{"compound": "HfHo3Rb3S8", "space_group": "R-3m", "method": "r²SCAN+rVV10", "distance to the next valence band [eV]": 0.00}
{"compound": "Zn2LaCsBr8", "space_group": "R-3", "method": "r²SCAN+rVV10", "distance to the next valence band [eV]": 0.00}
{"compound": "YPm3Na4S8", "space_group": "R-3m", "method": "r²SCAN", "distance to the next valence band [eV]": 0.00}
{"compound": "AuK5O2Se", "space_group": "P4/mmm", "method": "r²SCAN+rVV10", "distance to the next valence band [eV]": 0.00}
{"compound": "C18H16O5S", "space_group": "P-1", "method": "r²SCAN+rVV10", "distance to the next valence band [eV]": 0.01}
{"compound": "BeNa2Ge2O6", "space_group": "Fdd2", "method": "r²SCAN", "distance to the next valence band [eV]": 0.00}
{"compound": "Pb3BaCl8", "space_group": "I4/mmm", "method": "r²SCAN+rVV10", "distance to the next valence band [eV]": 0.01}
{"compound": "TbSm2K3Se6", "space_group": "C2/m", "method": "r²SCAN+rVV10", "distance to the next valence band [eV]": 0.00}